1T-hafnium(IV) sulfide by r²SCAN+D3(BJ) -> cell volume (3 atoms) 66.54 Å³, volume per atom 22.18 Å³
tetragonal TiPd2Zn3 in P4mm by DFT-PBEsol -> volume of the conventional unit cell (6 atoms) 85.53 Å³, volume per atom 14.26 Å³
PtNi2 in P2/m by EAM (force field) -> cell volume V (Z = 2) 71.15 Å³
orthorhombic Mn7O6F2 in Imm2 by r²SCAN+U -> unit cell volume 402.0 Å³, number of atoms in the cell 30
monoclinic Mg3BiI3 in Pm by hybrid DFT (HSE06) -> unit cell volume 289.4 Å³, number of formula units Z 1, volume per atom 41.35 Å³
tetragonal TaNbCo2Si2 in P-4m2 by DFT (r2SCAN) -> unit cell volume 87.61 Å³, number of formula units Z 1
CaPt3P2F2 in C2/m by DFT (r2SCAN) -> unit cell volume (Z = 6) 773.8 Å³
tetragonal Nd5CuTe4 in I4/m by r²SCAN+rVV10 -> conventional cell volume 611.2 Å³, number of formula units Z 2
orthorhombic EuInBS4 in Ama2 by r²SCAN+rVV10 -> volume of the unit cell (28 atoms) 590.5 Å³
tetragonal SrCaCuSb in I-4m2 by DFT-PBEsol -> unit cell volume (Z = 2) 214.4 Å³
tetragonal In2CS in I-42d by hybrid DFT (HSE06) -> conventional cell volume 330.0 Å³, number of atoms in the cell 16, volume per atom 20.63 Å³
trigonal CaLa5 in P-3m1 by DFT (r2SCAN) -> cell volume V (6 atoms) 236.1 Å³
orthorhombic Cs2Ni3S4 in Fmmm by DFT (r2SCAN) -> unit cell volume (36 atoms) 883.6 Å³
cubic Ti3TaO in Pm-3m by hybrid DFT (HSE06) -> cell volume V 71.36 Å³, number of atoms in the cell 5
cubic MgYAg2 in Fm-3m by WC -> unit cell volume 328.2 Å³, number of atoms in the cell 16
trigonal Pb3S2Te in P-3m1 by AM05 -> cell volume 170.1 Å³, number of atoms in the cell 6
MoSnSi in P3212 by MACE-MPA-0 (machine-learned potential) -> volume of the unit cell (Z = 3) 146.3 Å³
SrCuSnO4 in I4mm by MACE-MPA-0 (machine-learned potential) -> cell volume (Z = 2) 181.5 Å³, volume per atom 12.97 Å³
trigonal Sc2TaC2 in P-3m1 by DFT (r2SCAN) -> unit cell volume 72.15 Å³, number of formula units Z 1
trigonal ZrPt2S3Se3 in P3m1 by rev-vdW-DF2 -> cell volume V (9 atoms) 190.2 Å³, volume per atom 21.14 Å³
BaMg3Cd2 in P6/mmm by DFT (r2SCAN) -> unit-cell volume (Z = 1) 165.8 Å³
cubic CdTl6Sb in Fm-3m by DFT (r2SCAN) -> volume of the unit cell (32 atoms) 942.1 Å³, volume per atom 29.44 Å³
orthorhombic CaIr2C2 in Fddd by optB88-vdW -> cell volume V 572.8 Å³, number of formula units Z 8
monoclinic PtPdGe2 in P21 by DFT-PBEsol -> conventional cell volume (Z = 2) 125.6 Å³
monoclinic Hg3S2Se in Cm by Stillinger-Weber (force field) -> unit cell volume 625.8 Å³, number of atoms in the cell 24
tetragonal Mg2Rh2PdZn5 in P4/mbm by DFT (r2SCAN) -> unit-cell volume 308.4 Å³, number of formula units Z 2
Y3S7 in Im-3m by DFT (r2SCAN) -> unit-cell volume 841.6 Å³, number of atoms in the cell 40
monoclinic Mo3TeS2Se3 in Cm by rVV10 -> cell volume (18 atoms) 384.0 Å³, volume per atom 21.33 Å³
tetragonal Cs4AuSbCl10 in P4/mmm by r²SCAN+rVV10 -> unit cell volume 530.6 Å³, number of atoms in the cell 16
BaCa2PbSe in P4/mmm by RPBE -> cell volume V (Z = 1) 200.6 Å³, volume per atom 40.13 Å³
tetragonal MoMn2Pt in P4/mmm by DFT-PBEsol -> unit cell volume (4 atoms) 51.49 Å³, volume per atom 12.87 Å³
Y2AuAg3 in P4mm by SevenNet-0 (machine-learned potential) -> unit cell volume (Z = 1) 130.4 Å³